Task: estimate the r²SCAN+rVV10 result for CdAs2 [Pna21] (at 600 K).
Answer: wavenumber below which modes carry 50% of the heat in a polycrystal with 100 nm grains 34 cm^-1 and wavenumber below which modes carry 90% of the heat in a polycrystal with 100 nm grains 97 cm^-1

Q: What does r²SCAN give for CsCr5S8 [C2/m] (at 600 K)?
A: The wavenumber below which modes carry 50% of the heat in a polycrystal with 100 nm grains is 106 cm^-1 and the wavenumber below which modes carry 90% of the heat in a polycrystal with 100 nm grains is 199 cm^-1.

Q: What does r²SCAN give for BaNdCuO5B [P4bm, no. 100] (at 600 K)?
A: The wavenumber below which modes carry 50% of the heat in a polycrystal with 100 nm grains is 68 cm^-1 and the wavenumber below which modes carry 90% of the heat in a polycrystal with 100 nm grains is 416 cm^-1.

Task: estimate the r²SCAN result for CoMnTiSi [F-43m, no. 216] (at 600 K).
Answer: wavenumber below which modes carry 50% of the heat in a polycrystal with 100 nm grains 206 cm^-1 and wavenumber below which modes carry 90% of the heat in a polycrystal with 100 nm grains 310 cm^-1